- RbHf2(PO4)3 in R-3c: DFT (r2SCAN) band-gap shift per unit pressure 43.9 meV/GPa, calculated hydrostatic deformation potential of the gap (dE_g/dlnV) -5.56 eV, calculated change in the smallest direct energy gap per unit volumetric strain -5.53 eV, K 126 GPa
- Ir3VZr2 in P6_3/mmc, hexagonal: DFT (r2SCAN) interband ε2 averaged over 800–2500 nm 39
- PdIrHf2 in Cmcm, orthorhombic, (010) facet, 9.6 Å thick layer: DFT (PBEsol) specific surface energy 2.01 J/m2
- non-crystalline Ge15Te40Se45: r2SCAN+rVV10 (remark: a learned potential made the glass; its conductivities tend to be high) minimum thermal conductivity at room temperature (Cahill-Pohl model) 0.23 W m⁻¹ K⁻¹, high-temperature k_min from the Cahill model 0.23 W m⁻¹ K⁻¹, longitudinal sound speed cL 2.09 km s⁻¹, transverse elastic wave velocity 1.12 km s⁻¹
- ScCuRbBr6 in P1, triclinic: r2SCAN+U+rVV10 average spin moment per Cu atom including induced moments 1 Bohr magnetons
- SnZnCu2Te3Se in Cm, monoclinic: Meep, on r2SCAN+rVV10 wire grid polariser extinction ratio (ER) at 365 nm 23.8 dB, transmittance of the wire-grid polarizer at 365 nm 68 %
- Zn3Cd2S4Se in R3m, rhombohedral: DFT (PBEsol) calculated band-gap energy 1.25 eV
- KTi6S8 in P-3: DFT (r2SCAN) L* 66, CIELAB a* 7, b* value 1, chroma in the CIE L*a*b* colour space 7
- Eu3SbO6 in R-3: DFT (r2SCAN) Eu 5d PDOS at EF (states/eV/Eu atom) 0.036, Eu 4f PDOS at EF (states/eV/Eu atom) 3.82, Sb 5s PDOS at EF (states/eV/Sb atom) 0.004, Sb 5p PDOS at EF (states/eV/Sb atom) 0.006, O 2p PDOS at EF (states/eV/O atom) 0.061
- Li2AtBr in P3m1, trigonal: r2SCAN with spin–orbit coupling magnitude of the valence-band spin splitting 0.00 meV, CB spin splitting 0.00 meV, linear spin-splitting coefficient of the conduction band 0.08 eV Å
- Na2Ca2SbBi in P4mm: PBEsol+D3(BJ) calculated band-gap energy 0.66 eV
- C16H14K2N6O5 in C2: r2SCAN+rVV10 and r2SCAN strongest infrared line wavenumber 3444 cm^-1, intensity of the strongest IR band 2344 km/mol, total intensity of the IR-active modes 9820 km/mol, highest polar longitudinal optical phonon frequency 3459 cm^-1
- NaAlPH in P63mc, at 2.5 GPa: r2SCAN+D3(BJ) calculated lowest direct band-gap energy E_dir 3.396 eV
- NbMoSeTe3 in P3m1, +3% biaxial strain in the (0001) plane: r2SCAN+rVV10 V/N 26.5 Å3/atom
- Hf2CI2 in P-3m1, trigonal: DFT (r2SCAN) spectral width of the hyperbolic region 0.00 eV, CIELAB chroma C*ab 5, lightness L* 57, CIELAB red–green component -4, CIE 1976 colour parameter b* 2, smallest principal value of ħω_p 0.22 eV
- Fe3Si2O8 in P21/c: r2SCAN+U V/N 11.0 Å3/atom
- Cu2Pd5Mg in I4/mmm, tetragonal: DFT (r2SCAN) worst-axis resistivity scaling figure of merit ρ0 × λ 11.8 ×10⁻¹⁶ Ω m²
- ZrNi6P4 in P-6m2: DFT (r2SCAN) basal-plane resistivity due to electron-phonon scattering at room temperature 93.72 μΩ-cm, e-ph resistivity at room temperature (I ∥ c) 54.96 μΩ-cm, λ 0.475, average distance an electron travels between collisions at room temperature 2.641 nm
- NbTiTe4 in P2/m, monoclinic: r2SCAN+rVV10 DOS at the Fermi level 0.57 per eV per atom
- ScBaSe2F in P4/mmm, tetragonal, electrons: HSE06 with spin–orbit coupling Seebeck coefficient α for a doping density of 1e+18/cm³ at 600 K -502 uV/K, Seebeck coefficient α for a doping density of 1e+19/cm³ at 600 K -307 uV/K, Seebeck coefficient α for a doping density of 1e+20/cm³ at 600 K -134 uV/K
- Sc2SbTe in R-3m, rhombohedral, lattice fixed to that of Sc2SbSe: DFT (PBEsol) (remark: without LO-TO splitting) highest-frequency Γ mode without LO–TO splitting 271 cm^-1
- TlGaI4 in P21/c: r2SCAN+rVV10 convex hull distance ΔE_hull 0.0 meV atom⁻¹, E_coh 2.52 eV/atom, mass density 5.31 g/cm3, heat of formation with spin-orbit effects included -0.610 eV/atom
- Bi6YLa5 in C2/m, monoclinic: r2SCAN+rVV10 elastic stiffness constant C44 45.8 GPa, elastic stiffness constant C55 45.6 GPa, elastic stiffness constant C66 32.5 GPa, elastic stiffness constant C15 -18.4 GPa, elastic stiffness constant C25 18.3 GPa, elastic stiffness constant C35 0.0 GPa
- TaScP in Pnma, orthorhombic, evaluated at temperature T = 300 K: DFT (r2SCAN) median mean free path Λ of thermal energy carriers 85 nm, median group velocity of heat-carrying phonons 3.1 km s⁻¹, median phonon lifetime (heat-carrying modes) 23 ps